Simulation summary

[r2SCAN] Sc4PtAu3 (Pmm2): unscreened intraband plasma energy = 3.76 eV, lowest of the three principal unscreened plasma energies = 3.13 eV, lowest-energy plasmon = 12.18 eV, plasmonic quality factor −ε1/ε2 at 633 nm = 0.47, solar absorptance of an opaque sample = 40 %, fraction of daylight transmitted by a 10-nm-thick film = 38 %
[r2SCAN] YbCo2 (Fd-3m): unscreened intraband plasma energy = 3.49 eV, lowest-energy plasmon = 14.66 eV, plasmonic quality factor −ε1/ε2 at 633 nm = 0.41, solar absorptance of an opaque sample = 35 %, fraction of daylight transmitted by a 10-nm-thick film = 22 %, mean imaginary part of the interband dielectric function from 800 to 2500 nm = 52
[r2SCAN] Hf4CrZn3 (P4/mmm): unscreened intraband plasma energy = 2.78 eV, lowest of the three principal unscreened plasma energies = 1.49 eV, lowest-energy plasmon = 16.27 eV, solar absorptance of an opaque sample = 47 %, fraction of daylight transmitted by a 10-nm-thick film = 20 %, hyperbolic spectral bandwidth Δ(ħω) = 0.00 eV
[r2SCAN] LaMgPt2Ga2 (P-3m1): unscreened intraband plasma energy = 5.13 eV, lowest of the three principal unscreened plasma energies = 3.03 eV, lowest-energy plasmon = 13.75 eV, plasmonic quality factor −ε1/ε2 at 633 nm = 0.39, solar absorptance of an opaque sample = 39 %, fraction of daylight transmitted by a 10-nm-thick film = 40 %
[r2SCAN] AgAu3ZnGa (P21/m): unscreened intraband plasma energy = 6.42 eV, lowest of the three principal unscreened plasma energies = 6.26 eV, plasmonic quality factor −ε1/ε2 at 633 nm = 1.2, solar absorptance of an opaque sample = 21 %, fraction of daylight transmitted by a 10-nm-thick film = 25 %, hyperbolic spectral bandwidth Δ(ħω) = 0.00 eV
[r2SCAN] Hf3Pt12Sn (P4/mmm): unscreened intraband plasma energy = 1.66 eV, lowest of the three principal unscreened plasma energies = 0.99 eV, lowest-energy plasmon = 13.43 eV, solar absorptance of an opaque sample = 44 %, fraction of daylight transmitted by a 10-nm-thick film = 13 %, hyperbolic spectral bandwidth Δ(ħω) = 0.00 eV
[r2SCAN] TbIr2B2 (Fddd): unscreened intraband plasma energy = 4.23 eV, lowest of the three principal unscreened plasma energies = 3.60 eV, lowest-energy plasmon = 17.47 eV, solar absorptance of an opaque sample = 52 %, fraction of daylight transmitted by a 10-nm-thick film = 37 %, hyperbolic spectral bandwidth Δ(ħω) = 0.00 eV
[r2SCAN] Ni6CuZn (P-6m2): unscreened intraband plasma energy = 5.31 eV, lowest of the three principal unscreened plasma energies = 5.18 eV, lowest-energy plasmon = 13.25 eV, plasmonic quality factor −ε1/ε2 at 633 nm = 0.61, solar absorptance of an opaque sample = 29 %, fraction of daylight transmitted by a 10-nm-thick film = 25 %
[r2SCAN] SrMg2Ag (Cmcm): unscreened intraband plasma energy = 4.56 eV, lowest of the three principal unscreened plasma energies = 3.77 eV, lowest-energy plasmon = 8.65 eV, plasmonic quality factor −ε1/ε2 at 633 nm = 0.38, solar absorptance of an opaque sample = 28 %, fraction of daylight transmitted by a 10-nm-thick film = 26 %
[r2SCAN] MgHf2Zr6 (P-6m2): unscreened intraband plasma energy = 3.23 eV, lowest of the three principal unscreened plasma energies = 1.78 eV, lowest-energy plasmon = 15.97 eV, plasmonic quality factor −ε1/ε2 at 633 nm = 0.24, solar absorptance of an opaque sample = 38 %, fraction of daylight transmitted by a 10-nm-thick film = 23 %
[r2SCAN+rVV10] HfNbSe4 (C2/m): unscreened intraband plasma energy = 3.24 eV, lowest of the three principal unscreened plasma energies = 1.15 eV, lowest-energy plasmon = 20.05 eV, solar absorptance of an opaque sample = 62 %, fraction of daylight transmitted by a 10-nm-thick film = 53 %, hyperbolic spectral bandwidth Δ(ħω) = 0.40 eV
[r2SCAN+rVV10] TlBi2 (P6/mmm): unscreened intraband plasma energy = 7.84 eV, lowest of the three principal unscreened plasma energies = 7.26 eV, lowest-energy plasmon = 11.66 eV, plasmonic quality factor −ε1/ε2 at 633 nm = 1.2, solar absorptance of an opaque sample = 25 %, fraction of daylight transmitted by a 10-nm-thick film = 27 %
[r2SCAN] Li3Pd4Ge (I4/mmm): unscreened intraband plasma energy = 5.33 eV, plasmonic quality factor −ε1/ε2 at 633 nm = 0.41, solar absorptance of an opaque sample = 34 %, fraction of daylight transmitted by a 10-nm-thick film = 28 %, hyperbolic spectral bandwidth Δ(ħω) = 0.00 eV, mean imaginary part of the interband dielectric function from 800 to 2500 nm = 36
[r2SCAN] CeZn (Pm-3m): unscreened intraband plasma energy = 3.38 eV, lowest-energy plasmon = 12.37 eV, plasmonic quality factor −ε1/ε2 at 633 nm = 0.16, solar absorptance of an opaque sample = 39 %, fraction of daylight transmitted by a 10-nm-thick film = 25 %, mean imaginary part of the interband dielectric function from 800 to 2500 nm = 39
[r2SCAN] Ti3MoC4 (I4/mmm): unscreened intraband plasma energy = 4.78 eV, lowest of the three principal unscreened plasma energies = 3.52 eV, lowest-energy plasmon = 12.44 eV, solar absorptance of an opaque sample = 48 %, fraction of daylight transmitted by a 10-nm-thick film = 30 %, hyperbolic spectral bandwidth Δ(ħω) = 0.00 eV
[r2SCAN] NbRhGa2 (P4/mmm): unscreened intraband plasma energy = 5.16 eV, lowest of the three principal unscreened plasma energies = 5.03 eV, lowest-energy plasmon = 18.64 eV, plasmonic quality factor −ε1/ε2 at 633 nm = 0.03, solar absorptance of an opaque sample = 41 %, fraction of daylight transmitted by a 10-nm-thick film = 25 %